First-principles data

HSE06 run on cubic In3U [Pm-3m] (remark: not the ground state) finished: unit cell volume = 100.7 Å³, number of formula units Z = 1
r²SCAN run on dolomite-type C2MgO6Sr finished: unit cell volume (hexagonal axes) = 343.5 Å³, number of atoms in the cell = 30
LDA run on orthorhombic GaH2K [Cmcm] finished: unit cell volume = 262.5 Å³, number of atoms in the cell = 16
vdW-DF3-opt1 run on β-SnTe finished: unit cell volume (8 atoms) = 252.7 Å³
HSE06 run on Ba4MgTa10O30 [Imm2] finished: unit cell volume (90 atoms) = 1207 Å³, volume per atom = 13.41 Å³
PBEsol run on hexagonal ReRh3 [P6_3/mmc] finished: unit cell volume (8 atoms) = 109.4 Å³
PBE+D3(BJ) run on orthorhombic Mo3S8W [Pmm2] finished: unit cell volume = 207.7 Å³, number of atoms in the cell = 12
r²SCAN run on orthorhombic Cr3RuV4 [Pmmm] finished: unit cell volume = 99.63 Å³, number of atoms in the cell = 8, volume per atom = 12.45 Å³
PBE run on monoclinic B4CoFe3 [Pm] finished: unit cell volume (Z = 1) = 63.32 Å³, volume per atom = 7.915 Å³
r²SCAN run on orthorhombic BKNa2O3 [Pmmn] finished: unit cell volume = 217.4 Å³, number of formula units Z = 2
PBE run on VO2 [Pmc21] (remark: not the ground state; doubtful: the cell's symmetry or starting geometry may have kept it from a lower structure) finished: unit cell volume (12 atoms) = 132.0 Å³
MACE-MPA-0 (machine-learned potential) run on orthorhombic C4Ta2WZr [Cmmm] finished: unit cell volume = 181.5 Å³, number of formula units Z = 2
r²SCAN run on tetragonal Ca3EuO5Yb [P4/nmm] finished: unit cell volume = 284.6 Å³, number of atoms in the cell = 20
PBE run on Th3Co4Si4 [Immm] finished: unit cell volume (22 atoms) = 385.7 Å³, volume per atom = 17.53 Å³
PBEsol run on monoclinic HfN2TiZr4 [C2/m] finished: unit cell volume = 272.1 Å³, number of atoms in the cell = 16
PET-OMATPES (a learned potential that was trained on r2SCAN), at its own relaxed structure and not DFT's run on klockmannite CuSe [P6_3/mmc] finished: unit cell volume (Z = 6) = 237.8 Å³